Simulation summary

a film of Sn(100) on antifluorite-structured Li₂O(111) was studied in r2SCAN+rVV10, where its vertical distance across the interface equals 2.84 Å.